Calculated properties

r2SCAN gives hexagonal Zr3Al3C5 in P-6m2 (element: Al) a field gradient Vzz at Al of 7.36 10²¹ V/m², an asymmetry η of the gradient at Al of 0.00, a quadrupole coupling of ²⁷Al of 26.09 MHz and a frequency of ²⁷Al's highest NQR line of 7.83 MHz.